Simulation summary

r²SCAN gives Au2AgGe (gold silver germanide) (No. 225) a Re εr at 633 nm wavelength of -1.4 and an optical dielectric constant (imaginary part, 633 nm) of 32.

r²SCAN gives filled skutterudite Co4SnSb12 a Re εr at 633 nm wavelength of 18 and an optical dielectric constant (imaginary part, 633 nm) of 36.

r²SCAN predicts that Zr2NbRu5B2 (zirconium niobium ruthenium boride) (No. 127) has a Re εr at 633 nm wavelength of 21 and an optical dielectric constant (imaginary part, 633 nm) of 30.

r²SCAN predicts that intermetallic Pd4CuAl5 (No. 123) has a Re εr at 633 nm wavelength of -6.9 and an optical dielectric constant (imaginary part, 633 nm) of 5.7.

r²SCAN predicts that intermetallic Ni3Sn (No. 59) has a Re εr at 633 nm wavelength of -6.8 and an optical dielectric constant (imaginary part, 633 nm) of 15.

r²SCAN gives intermetallic Y4Ru3Pt (No. 47) a Re εr at 633 nm wavelength of -4.0 and an optical dielectric constant (imaginary part, 633 nm) of 12.

r²SCAN predicts that intermetallic Sc2MnFe3 (No. 194) has a Re εr at 633 nm wavelength of -0.64 and an optical dielectric constant (imaginary part, 633 nm) of 22.

r²SCAN gives CaLaPdGe2 (C2/m) a Re εr at 633 nm wavelength of 6.1 and an optical dielectric constant (imaginary part, 633 nm) of 15.

r²SCAN predicts that Mg4NiSb (Immm) has a Re εr at 633 nm wavelength of -2.9 and an optical dielectric constant (imaginary part, 633 nm) of 28.

r²SCAN gives intermetallic Zr6WGa2 (No. 189) a Re εr at 633 nm wavelength of 0.08 and an optical dielectric constant (imaginary part, 633 nm) of 21.

r²SCAN predicts that intermetallic Sc3Pd12In (No. 123) has a Re εr at 633 nm wavelength of 15 and an optical dielectric constant (imaginary part, 633 nm) of 25.

r²SCAN gives intermetallic CaYZnGa (No. 216) a Re εr at 633 nm wavelength of 7.1 and an optical dielectric constant (imaginary part, 633 nm) of 21.

r²SCAN gives intermetallic LaCu2Zn (No. 62) a Re εr at 633 nm wavelength of -4.5 and an optical dielectric constant (imaginary part, 633 nm) of 22.

r²SCAN predicts that Sr2CuO4 (I4/mmm) has a Re εr at 633 nm wavelength of 0.02 and an optical dielectric constant (imaginary part, 633 nm) of 5.7.

r²SCAN predicts that intermetallic LaCo3Ni2 (No. 191) has a Re εr at 633 nm wavelength of -4.2 and an optical dielectric constant (imaginary part, 633 nm) of 23.

r²SCAN gives intermetallic Ca2Pt3CuSn4 (No. 115) a Re εr at 633 nm wavelength of -8.5 and an optical dielectric constant (imaginary part, 633 nm) of 13.

r²SCAN predicts that intermetallic Ca2Ag (No. 62) has a Re εr at 633 nm wavelength of -9.5 and an optical dielectric constant (imaginary part, 633 nm) of 5.2.

r²SCAN gives intermetallic Ba5Rh2Ag (No. 140) a Re εr at 633 nm wavelength of -0.66 and an optical dielectric constant (imaginary part, 633 nm) of 18.

r²SCAN gives intermetallic NbNiCuAl (No. 216) a Re εr at 633 nm wavelength of 5.1 and an optical dielectric constant (imaginary part, 633 nm) of 21.

r²SCAN predicts that intermetallic ZrPt9Al2 (No. 123) has a Re εr at 633 nm wavelength of 16 and an optical dielectric constant (imaginary part, 633 nm) of 32.

r²SCAN predicts that intermetallic Nb6WRh (No. 200) has a Re εr at 633 nm wavelength of -8.0 and an optical dielectric constant (imaginary part, 633 nm) of 36.

r²SCAN+rVV10 predicts that Sc5SbTe5 (No. 12) has a Re εr at 633 nm wavelength of 9.0 and an optical dielectric constant (imaginary part, 633 nm) of 7.1.

r²SCAN gives Mg2Ni21P6 (magnesium nickel phosphide) (No. 225) a Re εr at 633 nm wavelength of -6.0 and an optical dielectric constant (imaginary part, 633 nm) of 18.